Formula; Symmetry; System; Functional; Remark; Result; measured
BiAl2Rb2AsH2; #6; superlattice period 1 + 1; WC; -; average volume per atom 26 Å³/atom; -
ZrNiRuAl; F-43m; -; r2SCAN; -; "elastic tensor component C11 230 GPa; elastic tensor component C12 150 GPa; elastic tensor component C44 87.4 GPa"; -
Nb2ScB4; #71; -; r2SCAN; -; "Im ε_inter at ħω = 0.5 eV 36; Im ε_inter at ħω = 0.75 eV 21; Im ε_inter at ħω = 1 eV 18; Im ε_inter at ħω = 1.25 eV 19; Im ε_inter at ħω = 1.5 eV 19; Im ε_inter at ħω = 2 eV 18"; -
Bi2NiGeO6; R3; at 300 K; r2SCAN+U; -; "median MFP of heat-carrying phonons 55 nm; thermal-conductivity-weighted median phonon group velocity 2.4 km/s; median phonon lifetime (heat-carrying modes) 20 ps"; -
amorphous (Ta2O5)0.486(Nb2O5)0.383(GeO2)0.131; -; -; r2SCAN+rVV10; a learned potential made the glass; "harmonic phonon specific heat at 100 K 0.154 J/(g K); harmonic phonon specific heat at 150 K 0.228 J/(g K); harmonic phonon specific heat at 200 K 0.285 J/(g K); harmonic phonon specific heat at 250 K 0.328 J/(g K); harmonic phonon specific heat at 300 K 0.360 J/(g K); harmonic phonon specific heat at 400 K 0.404 J/(g K)"; -
Fe2GdGeP; #107; -; r2SCAN; -; "main component V_zz of the EFG tensor at Gd -7.54 ×10²¹ V/m²; (V_xx − V_yy)/V_zz at the Gd site 0.35; absolute value of eQV_zz/h at the gadolinium nucleus 232 MHz; highest nuclear quadrupole resonance frequency of gadolinium 118 MHz; main component V_zz of the EFG tensor at Fe -1.09 ×10²¹ V/m²; (V_xx − V_yy)/V_zz at the Fe site 0.63"; -
Ru2CaSb2; #139; -; r2SCAN; -; "ω_p 3.65 eV; √⟨v_F²⟩ 5.84 ×10⁵ m/s; interconnect figure of merit ρλ 21.9 ×10⁻¹⁶ Ω m²; ħω_p,min 3.23 eV; ħω_p (max) 4.37 eV; product of bulk resistivity and mean free path (ρ_0λ) along the optimal axis 16.3 ×10⁻¹⁶ Ω m²"; -
perovskite potassium cobalt trifluoride; #221; -; r2SCAN+U; -; "mean Bader effective charge Q_B of K 0.90 e; mean Bader effective charge Q_B of Co 1.54 e; mean Bader effective charge Q_B of F -0.81 e"; -
LaF3; P63/mmc; -; HSE06+D3; -; computed bandgap 9.5 eV; LaF3 (P-3c1): band gap = 10.0 eV (approximate value)
HgMg3Te4; #215; Te self-interstitial, at the chemical potential limit most favorable to the defect; r2SCAN+rVV10 with HSE06 band edges; -; formation energy (charge -2, Fermi level at VBM) 6.49 eV; -
MnPdLaGe2; #119; at p = 20 GPa; r2SCAN; doubtful; average volume per atom 17 Å³/atom; -
NiBi2O4; #130; temperature: 600, bands: hse06, carriers: holes, doping: 19; strained cells' levels (r2SCAN, without spin-orbit coupling); -; hole deformation potential 1.5 eV; -
TaAgGa2; P4/mmm; -; HSE06; -; average volume per atom 16 Å³/atom; -
TlPd4As2; #166; -; r2SCAN; -; magnetic moment 0.0 μB per atom; -
K2HfF6; Fm-3m; -; r2SCAN; -; average volume per atom 17 Å³/atom; -
amorphous Al2O3; -; Au on Al's site, mean over sites; HSE06; "this method failed its lab check; a learned potential made the glass; the carrier often lies away from the defect"; "(+1/0) CTL above the VBM 0.78 eV; (+1/0) CTL below the CBM 4.68 eV"; -
GaCd2CuTe4; #31; -; evGW@r2SCAN; -; "computed minimum direct band gap 1.322 eV; median optical transition energy E_med 4.795 eV"; -
Ba3MnNb2O9; P-3m1; -; r2SCAN+U; -; "sum of the elastic compliance constants s11 and s12 at 0 K 3.53 1/TPa; elastic compliance S13 at 0 K -1.13 1/TPa; elastic compliance S33 at 0 K 4.65 1/TPa"; -
NbMoO3BrF4; P-1; -; rev-vdW-DF2; -; "mass per unit volume 3.63 g/cm3; formation energy ΔE_cp relative to the most competing phases 50 meV/atom"; -
Zn2CdK2O4; #12; -; r2SCAN with spin–orbit coupling; -; "valence-band spin-splitting energy 0.00 meV; spin-splitting parameter α of the valence band 0.00 eV Å; spin splitting of the conduction band 0.00 meV; spin-splitting coefficient α_CB 0.00 eV Å"; -
Cs2NaTl3Br6; C2/m; -; r2SCAN+rVV10 shifted to the HSE06 gap; -; "index of refraction at 589 nm for light polarized perpendicular to the ab-plane 1.94; refractive index at 589 nm for light polarized along b 1.96; n_a(589 nm) 1.97"; -
SnZn2Pt9; #123; -; r2SCAN; -; "average Bader volume per Pt atom 16.7 Å3; average Bader volume per Zn atom 9.8 Å3; average Bader volume per Sn atom 13.3 Å3"; -
CoAgF6; #2; -; r2SCAN+U+rVV10; -; specific heat c_v at 298 K 0.592 J/(g K); -
gallium(III) nitride; -; complex of Ca at the Ga position and C at the N position; r2SCAN; -; "energy of the lowest-lying structure found with net charge -2 and pair distance 3.23 Å, referenced to the closest pair -1.22 eV; energy of the lowest-lying structure found with net charge -2 and pair distance 3.73 Å, referenced to the closest pair -1.06 eV; energy of the lowest-lying structure found with net charge -2 and pair distance 3.74 Å, referenced to the closest pair -1.02 eV; energy of the lowest-lying structure found with net charge -2 and pair distance 4.54 Å, referenced to the closest pair -0.98 eV"; -